Calculations on Mn1 O6 Sn2 Zn1 in No. 146 with MACE-MPA-0 (machine-learned potential) yield a unit cell volume (hexagonal axes, Z = 3) of 367.6 Å³. Calculations on Hg4 S2 Se1 Te1 in No. 8 with HISS yield a unit cell volume of 454.2 Å³ and a number of atoms in the cell of 16. With DFT-r2SCAN, we obtain for rhabdophane-type NdPO4 a unit cell volume of 279.9 Å³, a number of atoms in the cell of 18 and a volume per atom of 15.55 Å³. Calculations on Cu1 Er1 O8 W2 in No. 13 with DFT-r2SCAN yield a unit cell volume (24 atoms) of 288.0 Å³. With PET-OMat-S (machine-learned potential), we obtain for Cu1 Ni1 O6 Ti2 in No. 146 a unit cell volume (hexagonal axes, Z = 3) of 312.6 Å³. With DFT-r2SCAN, we obtain for K2 S1 Sb2 Se1 Te2 in No. 1 a unit cell volume (8 atoms) of 292.4 Å³. Calculations on As3 Ca12 N4 P1 in No. 6 with DFT-PBE yield a unit cell volume (Z = 1) of 431.8 Å³ and a volume per atom of 21.59 Å³. Calculations on BaMgCO3F2 in P63/m with SevenNet-0 (machine-learned potential) yield a unit cell volume (16 atoms) of 211.1 Å³.